Simulation summary

With r2SCAN+rVV10, we obtain for Br6Cs2GeSn [Fm-3m, no. 225] an average atomic basin volume of cesium from Bader analysis of 41.3 Å³, an average atomic basin volume of tin from Bader analysis of 21.6 Å³, an average atomic basin volume of germanium from Bader analysis of 16.8 Å³ and an average atomic basin volume of bromine from Bader analysis of 39.2 Å³.